r²SCAN+SOC predicts that Zr6CuAg [Pm-3] has a density of states within about 0.2 eV of the Fermi level of 1.219 states/eV per atom. MS1 predicts that Y$_{2}$ScRh$_{3}$ (110) [P4/mmm, #123] (slab thickness = 9.3 Å) has a density of states within about 0.2 eV of the Fermi level of 0.638 states/eV per atom. revTPSS gives AlRhCu2Ni2 [Imm2] (remark: doubtful: the average over energy may be far from the value at the Fermi level itself, and can even change the other way) a density of states within about 0.2 eV of the Fermi level of 0.851 states/eV per atom. DFT (r2SCAN) gives ScCuZnAl [F$\bar{4}$3m, #216] a density of states within about 0.2 eV of the Fermi level of 0.267 states/eV per atom, a mean Fermi velocity of 8.671 10⁵ m/s, a shear modulus (Hill average) of 54.46 GPa, a Young's modulus (Hill average) of 139.7 GPa, an elastic constant C11 of 150.2 GPa and an elastic constant C12 of 85.26 GPa.